Calculated properties

Crystal, Symmetry, Functional, Result
Sc2MnRh3, Cmmm, PBEsol, unit-cell volume 182.2 Å³; number of atoms in the cell 12
B1 yttrium monobismuthide, -, PBEsol, unit-cell volume 242.8 Å³; number of atoms in the cell 8
hexagonal barium palladium oxide BaPdO3, #186, vdW-DF-C09, unit-cell volume (Z = 2) 145.4 Å³; volume per atom 14.54 Å³
monoclinic potassium vanadium oxide KV2O5, #14, r2SCAN, unit-cell volume (Z = 4) 520.0 Å³
tetragonal Sr-Mg-Y compound SrMg2Y, #123, PBEsol, unit-cell volume (4 atoms) 122.0 Å³
tetragonal Li-Eu-Rh compound Li2EuRh2, #139, r2SCAN, unit-cell volume 180.0 Å³; number of formula units Z 2
ScRh4Sn3, I4/mmm, r2SCAN, unit-cell volume 266.4 Å³; number of atoms in the cell 16
MoSeTe, P63mc, rev-vdW-DF2, unit-cell volume 136.6 Å³; number of atoms in the cell 6
Pt4Se3Cl2, P-3m1, r2SCAN+rVV10, unit-cell volume (18 atoms) 364.1 Å³; volume per atom 20.23 Å³
cubic silver iron oxide AgFe5O8, #216, r2SCAN+U, unit-cell volume (56 atoms) 635.0 Å³; volume per atom 11.34 Å³
Zr3Al, P63/mmc, r2SCAN, unit-cell volume (8 atoms) 168.6 Å³; volume per atom 21.07 Å³
α-diplatinum silicide, -, LDA, unit-cell volume 83.94 Å³; number of atoms in the cell 6; volume per atom 13.99 Å³